{"formula": "Ta2WFe", "sg": "P4/mmm", "xc": "r2SCAN meta-GGA", "magnetic moment on the tantalum atom [μ_B]": -0.23, "magnetic moment on the tungsten atom [μ_B]": 0.08, "magnetic moment on the iron atom [μ_B]": 1.84}